Calculated properties

- Mg4Hf4Cu3AgCd4 (space group P-43m): r²SCAN unit cell volume 294.1 Å³, number of atoms in the cell 16, volume per atom 18.38 Å³
- orthorhombic In2STe2 (space group Imm2): PBEsol unit cell volume 317.2 Å³, number of formula units Z 2
- rhombohedral PrH2I (space group R-3m): r2SCAN+rVV10 unit cell volume (hexagonal axes) 480.0 Å³, number of formula units Z 6, volume per atom 20.00 Å³
- tetragonal TaAl2Cu (space group P4/mmm): r²SCAN volume of the unit cell (Z = 1) 58.69 Å³
- C12H14Ru (space group P212121): HSE06+D3(BJ) cell volume (Z = 4) 918.8 Å³
- cubic IrIn (space group Pm-3m): r2SCAN+SOC conventional cell volume 33.59 Å³, number of atoms in the cell 2, volume per atom 16.79 Å³
- monoclinic Ta4Sn (space group C2/m): r²SCAN volume of the unit cell (Z = 2) 187.2 Å³
- tetragonal SrRhZnSn2 (space group P4/nmm): r²SCAN cell volume (Z = 2) 232.7 Å³
- monoclinic MgGeO3 (space group C2/m): PBEsol cell volume V 217.5 Å³, number of formula units Z 4
- Zr4NiGa (space group P4/mcc): MACE-MPA-0 (machine-learned potential) cell volume V 234.7 Å³, number of atoms in the cell 12, volume per atom 19.56 Å³
- trigonal In2GaAlP4 (space group P3m1): PET-OMAD-S (machine-learned potential) unit cell volume 182.4 Å³, number of formula units Z 1
- tetragonal Co2AgAl (space group P4/mmm): HSE06 (remark: doubtful: it relaxed to a cell whose proportions differ from the given one's by over 8%) unit cell volume 55.25 Å³, number of formula units Z 1, volume per atom 13.81 Å³
- kesterite Cu2ZnSnSe4: PBEsol cell volume V (Z = 2) 363.6 Å³, volume per atom 22.73 Å³
- trigonal In4Se3S (space group P3m1): PBE+D3(BJ) unit cell volume 229.7 Å³, number of formula units Z 1
- triclinic RhNb9Se20 (space group P-1): r2SCAN+rVV10 cell volume 668.4 Å³, number of formula units Z 1
- cubic ZrCu2Ge (space group Fm-3m): LDA unit cell volume (Z = 4) 229.9 Å³, volume per atom 14.37 Å³
- hexagonal Ti4AlGeC2 (space group P-6m2): PET-OMat-S (machine-learned potential) conventional cell volume 109.7 Å³, number of formula units Z 1
- B20 RuGe: MACE-MPA-0 (machine-learned potential) conventional cell volume (Z = 4) 117.0 Å³
- orthorhombic Sc8Co2Ag (space group Imm2): r²SCAN unit cell volume (Z = 2) 445.5 Å³
- SnSiGe2 (space group I212121): GFN1-xTB (tight binding) unit cell volume (16 atoms) 406.6 Å³
- Mg3HfZr2Ni6 (space group Immm): HSE06 cell volume V (24 atoms) 357.1 Å³
- monoclinic ordered CoPSe0.5S0.5 (space group P21): r2SCAN+rVV10 volume of the conventional unit cell 164.7 Å³, number of atoms in the cell 12
- tetragonal GaCu2Ag (space group P4/mmm): r²SCAN conventional cell volume (4 atoms) 55.21 Å³
- cubic FeGa2 (space group Fm-3m): HSE06 (remark: not the ground state; doubtful) unit cell volume 177.5 Å³, number of atoms in the cell 12, volume per atom 14.79 Å³